Calculations on Ga2SrTe4 (space group No. 66) with DFT (r2SCAN) yield a Fröhlich electron–LO-phonon coupling constant α for the conduction band of 0.63, an electron Fröhlich polaron binding energy E_pol of 12.3 meV, a m_p* (large electron polaron) of 0.281 m_e, a clamped-ion dielectric constant ε_∞ for polaron modeling of 7.83, an ε_static (polaron model input) of 12.2 and a mode-averaged longitudinal polar-optical phonon energy of 19 meV.

With DFT (r2SCAN), we obtain for SnTiO4 (space group No. 35) a Fröhlich electron–LO-phonon coupling constant α for the conduction band of 1.96, an electron Fröhlich polaron binding energy E_pol of 161.0 meV, a m_p* (large electron polaron) of 1.230 m_e, a Fröhlich hole–LO-phonon coupling constant α of 2.76, a binding energy of the large hole polaron of 228.5 meV and a hole large-polaron effective mass of 2.921 m_e.